DFT results

Compound, Space group, System, Functional, Remark, Result, observed
C54 titanium disilicide, Fddd, isolated Ru impurity, r2SCAN, it replaces Ti; with a chemical potential of -1.59 eV for the replaced atom, heat of solution ΔH_sol from the pure element -1.15 eV, -
calcium magnesium tungstate, P2_1/c, "Va_O, site 4e at 0.26 0.72 0.45", DD-RSH-CAM, further charges may be stable, double donor level (2+/+) above E_v 4.68 eV; double donor level (2+/+) below E_c 1.47 eV; donor level (+/0) above E_v 5.13 eV, -
MgIn2F4, C2/c, -, r2SCAN, -, maximum polar-mode LO frequency ω_LO 479 cm-1, -
F-43m AlAs(110) grown on Pm-3m KMgH3(110), -, -, r²SCAN+rVV10 with HSE06 band edges, -, valence band offset (AlAs relative to KMgH3) 1.66 eV; conduction band offset (AlAs relative to KMgH3) 0.0245 eV, -
HfTa3SiB3O16, P-4m2, -, r2SCAN, -, density ρ 7.71 g/cm³; energy relative to competing phases 68 meV/atom; atomisation energy per atom 7.11 eV per atom, -
manganese dioxide, Pbcn, -, r²SCAN+U, -, pressure coefficient of the band gap dE_g/dP 1.8 meV/GPa; calculated volume deformation potential of the band gap a_V -0.42 eV; calculated logarithmic volume derivative of the minimum direct bandgap -0.70 eV; d(log moment)/d(log volume) 0.57; B 227 GPa, "MnO2 (pyrolusite, P42/mnm): bulk modulus = 260 GPa (isothermal)"
YIrF6, R-3, "Ir and Y on each other's sites, charge: 0", r2SCAN, -, ΔE for site exchange of a nearby atom pair 0.33 eV, -
tetradymite-type Sb2Te2Se, R-3m, -, r²SCAN+rVV10, -, energy above the hull (EAH) 0.0 meV/atom; atomisation energy per atom 2.86 eV per atom; density ρ 6.18 g/cm³; ΔH_f (incl. SOC) -0.189 eV per atom, -
Y8Te4Se3S, R-3m, -, r²SCAN+rVV10, -, bulk elastic modulus 76 GPa, -
tetratitanium heptoxide, P1, -, GW (G₀W₀@r²SCAN+U), -, quasiparticle weight at the valence band maximum 0.61; quasiparticle weight at the conduction band minimum 0.67, -
double perovskite Sr2InTaO6, -, "La_Sr, in the growth that favours it most", r²SCAN with HSE06 band edges, -, formation energy (E_F = E_g/2) -0.52 eV, -
SiTe, Cm, electrons, HSE06 + spin-orbit coupling, -, peak τ-scaled power factor σS²/τ at room temperature under the constraint abs(S) ≥ 100 μV K⁻¹ 15 ×10¹⁰ W/(m K² s), -